Formula & Symmetry & Theory & Remark & Computed bandgap with any SOC correction, minus the depth of the hole polaron level [eV] \\
\hline
B-type dysprosium sesquioxide & - & derived from HSE06, and from the study of self-trapping (r2SCAN, with the carrier's self-interaction removed), with any spin-orbit correction & 4f levels left out & 3.70 \\
Ga2GeO5 & Cmcm, orthorhombic & derived from HSE06, and from the study of self-trapping (r2SCAN, with the carrier's self-interaction removed), with any spin-orbit correction & - & 2.34 \\
KDyO2 & R-3m & derived from HSE06, and from the study of self-trapping (r2SCAN, with the carrier's self-interaction removed), with any spin-orbit correction & 4f levels left out & 4.10 \\